Calculated properties

According to r²SCAN+rVV10 with HSE06 band edges, the fluorite CaF2(110)/cubic MgSe2(110) heterojunction has a VBO (CaF2 relative to MgSe2) of -5.31 eV and a CBO (CaF2 relative to MgSe2) of 1.52 eV.